Crystal & Symmetry & Method & Remark & Formation energy [eV per atom] & measured \\
\hline
tetragonal barium peroxide & - & hybrid DFT (HSE06) & - & -1.97 & formation enthalpy = -630.1 kJ/mol (298 K) \\
HfPdAu & P4/nmm & DFT (r2SCAN) & - & -0.79 & - \\
KCl3 & R-3m & hybrid DFT (HSE06) & - & -1.00 & - \\
Li$_2$MgSnCl$_6$ & R3 & DFT (r2SCAN) & - & -1.78 & - \\
CuInVO5 & P21/c & DFT (r2SCAN) & - & -1.90 & - \\
NbNiZn & P6$_3$/mmc & DFT (r2SCAN) & - & -0.22 & - \\
face-centered cubic cobalt & - & DFT (r2SCAN) & - & 0.00 & formation enthalpy = 0.11 kcal/mol, or 0.00477 eV/atom (face-centered cubic, 298 K, relative to hexagonal Co) \\
Rb3AuI4 & Cmmm & PET-OMat-S (machine-learned potential) & doubtful: it relaxed to a cell whose proportions differ from the given one's by over 8% & -1.19 & - \\
AgAlS2 & P3m1 & SCAN & doubtful: it includes the strain energy of another functional's geometry & -0.85 & - \\
TiNb$_4$C$_4$ & C2/m & DFT (r2SCAN) & - & -0.77 & - \\
Si$_2$CO$_2$ & Pnma & r²SCAN+rVV10 & - & -1.89 & - \\
CsGaUI$_6$ & P$\bar{3}$1c & r²SCAN+U & - & -1.09 & - \\